We ran r2SCAN+D3(BJ) on TlCl2Br (Cm) and found that its unit cell volume is 478.6 Å³ and its number of formula units Z is 4. We ran optB88-vdW on SrHI₃O₉ (P2₁/c) and found that its unit cell volume is 829.9 Å³ and its number of formula units Z is 4. When NaK₂BP₂ (Immm) is calculated with r2SCAN+rVV10, the unit cell volume is 325.7 Å³ and the number of formula units Z is 2. We ran DFT-PBEsol on PdPtFe₂ (Pmmm) and found that its unit cell volume (4 atoms) is 53.25 Å³.